Calculated properties

| compound | symmetry | method | result |
|---|---|---|---|
| Ti3CrPt12 | P4/mmm | DFT (r2SCAN) | saturation magnetic polarisation Js 0.17 T; spin polarisation at the Fermi level 29 % |
| NiRh₄CuGa₂ | P4/mmm, tetragonal | DFT (r2SCAN) | saturation magnetic polarisation Js 0.27 T; spin polarisation at the Fermi level -11 % |
| Sc₂HgTl | Fm3̄m, cubic | DFT (r2SCAN) | saturation magnetic polarisation Js 0.11 T; spin polarisation at the Fermi level 5 % |
| RbCdCrBr₆ | P312, trigonal | r2SCAN+U+rVV10 | saturation magnetic polarisation Js 0.12 T |